Simulation summary

Q: What does r2SCAN give for LaMg₂Ag₂In₂ (R3̄m)?
A: The absolute value of the nuclear quadrupole coupling constant of indium is 5.00 MHz and the highest nuclear quadrupole resonance frequency of indium is 0.834 MHz.

Task: estimate the r2SCAN+rVV10 result for Rb₂Ba₆Sb₅HO (I4/mcm).
Answer: absolute value of the nuclear quadrupole coupling constant of oxygen 0.264 MHz, highest nuclear quadrupole resonance frequency of oxygen 0.079 MHz, electric field gradient Vzz at H 0.27 ×10²¹ V/m², quadrupole asymmetry parameter for hydrogen 0.00, absolute value of the nuclear quadrupole coupling constant of hydrogen 0.018 MHz and highest nuclear quadrupole resonance frequency of hydrogen 0.014 MHz

Q: What does r2SCAN give for Ba₄LaTiNb₃O₁₅ (P3m1)?
A: The absolute value of the nuclear quadrupole coupling constant of titanium is 10.6 MHz and the highest nuclear quadrupole resonance frequency of titanium is 2.27 MHz.

Q: What does r2SCAN give for HfCuIn (P63mc)?
A: The absolute value of the nuclear quadrupole coupling constant of copper is 0.695 MHz, the highest nuclear quadrupole resonance frequency of copper is 0.348 MHz, the electric field gradient Vzz at In is 7.56 ×10²¹ V/m², the quadrupole asymmetry parameter for indium is 0.00, the absolute value of the nuclear quadrupole coupling constant of indium is 141 MHz and the highest nuclear quadrupole resonance frequency of indium is 23.5 MHz.

Task: estimate the r2SCAN result for La₃RuGa (Pnma).
Answer: absolute value of the nuclear quadrupole coupling constant of gallium 9.56 MHz and highest nuclear quadrupole resonance frequency of gallium 5.04 MHz

Q: What does r2SCAN give for TiMo₄Cr (C2/m)?
A: The absolute value of the nuclear quadrupole coupling constant of chromium is 0.713 MHz and the highest nuclear quadrupole resonance frequency of chromium is 0.369 MHz.

Task: estimate the r2SCAN result for KNa₂PbF₈ (P2/m).
Answer: absolute value of the nuclear quadrupole coupling constant of sodium 2.97 MHz, highest nuclear quadrupole resonance frequency of sodium 1.49 MHz, electric field gradient Vzz at Pb 9.69 ×10²¹ V/m² and quadrupole asymmetry parameter for lead 0.67

Task: estimate the r2SCAN result for LaScCu2 (P4/mmm).
Answer: absolute value of the nuclear quadrupole coupling constant of scandium 13.4 MHz, highest nuclear quadrupole resonance frequency of scandium 2.88 MHz, electric field gradient Vzz at Cu -2.56 ×10²¹ V/m², quadrupole asymmetry parameter for copper 0.00, absolute value of the nuclear quadrupole coupling constant of copper 13.6 MHz and highest nuclear quadrupole resonance frequency of copper 6.80 MHz